First-principles data

r2SCAN+D3(BJ) run on RbScO2 (space group I-42d) finished: unit-cell volume (16 atoms) = 298.9 Å³
r2SCAN run on CdSnO3 (space group Pnma) finished: unit cell volume = 242.4 Å³, number of atoms in the cell = 20
LDA run on ordered Sn0.2Ge0.8S0.6Te0.4 (space group R3m) (remark: doubtful: it relaxed to a cell whose proportions differ from the given one's by over 8%) finished: cell volume V (hexagonal axes, 30 atoms) = 684.1 Å³
TM run on Co2Al3 (space group I4/mmm) finished: unit-cell volume = 120.4 Å³, number of atoms in the cell = 10
r2SCAN run on Ti3TaRu4 (space group P4/mmm) finished: unit cell volume (8 atoms) = 117.9 Å³
EAM (force field) run on WPd2 (space group Immm) finished: conventional cell volume = 96.53 Å³, number of atoms in the cell = 6
r2SCAN run on ordered Sn0.125Si0.875 (space group P-43m) finished: volume of the unit cell = 173.5 Å³, number of atoms in the cell = 8
r2SCAN run on LuVCo4 (space group F-43m) (remark: doubtful) finished: volume of the unit cell = 327.4 Å³, number of formula units Z = 4
LDA run on CuSnAsTe (space group R3m) finished: cell volume (hexagonal axes) = 316.9 Å³, number of formula units Z = 3, volume per atom = 26.41 Å³
r2SCAN run on Mg3Nb6O11 (space group P-3m1) finished: cell volume (Z = 1) = 236.2 Å³
PBEsol run on TaSe4 (space group P4/mcc) finished: volume of the conventional unit cell = 220.1 Å³, number of formula units Z = 2
PBE run on thortveitite-type Lu2Si2O7 finished: conventional cell volume = 282.9 Å³, number of formula units Z = 2
CHGNet 0.3.0 (machine-learned potential) run on delta′-NbN finished: conventional cell volume (Z = 2) = 43.43 Å³, volume per atom = 10.86 Å³
r2SCAN run on LaB2C2 (space group P4/mbm) finished: cell volume (10 atoms) = 116.0 Å³, volume per atom = 11.60 Å³
LDA run on Zr3AuZn2 (space group P4mm) finished: conventional cell volume (Z = 1) = 107.4 Å³
PET-OMat-S (machine-learned potential) run on PtZnOSe (space group R3m) finished: cell volume V (hexagonal axes) = 189.0 Å³, number of atoms in the cell = 12
r2SCAN run on MgPd2Sn (space group Fm-3m) finished: cell volume V = 268.8 Å³, number of atoms in the cell = 16, volume per atom = 16.80 Å³
rev-vdW-DF2 run on Hg2(BF4)F (space group Imm2) finished: unit cell volume = 271.4 Å³, number of atoms in the cell = 16, volume per atom = 16.96 Å³
r2SCAN+U run on Co3V2O8 (space group Cmce) finished: unit-cell volume (Z = 4) = 575.1 Å³
MACE-MPA-0 (machine-learned potential) run on Y2RuNiZn (space group Imm2) finished: unit cell volume (Z = 2) = 196.0 Å³
PBEsol run on RuIrO4 (space group I41md) finished: cell volume V = 249.4 Å³, number of atoms in the cell = 24, volume per atom = 10.39 Å³
PBEsol run on TiMoAl (space group P63/mmc) finished: cell volume V (6 atoms) = 91.61 Å³
r2SCAN+rVV10 run on CsPrZnSeS2 (space group Pnma) finished: unit-cell volume = 728.4 Å³, number of formula units Z = 4
r2SCAN run on ordered Ba2Si0.5Ge0.5 (space group R-3m) finished: volume of the unit cell (hexagonal axes, 18 atoms) = 767.9 Å³